Simulation summary

Compound, Symmetry, System, Method, Frequency of the lowest Γ-point optical mode (negative values denote imaginary frequencies) [1/cm], ⟨ε∞⟩, Zero-frequency electronic refractive index (directional average), Birefringence Δn (ne − no)
BaCa₃Se₄, "P4/mmm, tetragonal", at 4 GPa, r2SCAN meta-GGA, 46.53, 5.189, 2.278, 0.001